trigonal Ti2N (dititanium nitride) [P-31m] | DFT (r2SCAN) | density: 4.99 g/cm³ | energy above competing phases: 66 meV/atom | cohesive energy: 6.11 eV/atom | states at Fermi level: 0.70 per eV per atom [expt.: Ti2N (P42/mnm): density = 4.913 g/cm³ (X-ray density)]
cubic La4IrCd6Sn6 [Im-3m] | DFT-PBEsol | formation energy: -0.5 eV/atom
CeGa [Cmcm] | DFT (r2SCAN) | elastic constant (C44): 16.4 GPa | elastic constant (C55): 51.7 GPa | elastic constant (C66): 19.3 GPa
SrThN2 [R-3m] | DFT (r2SCAN) | shear modulus: 72 GPa | Young's modulus: 181 GPa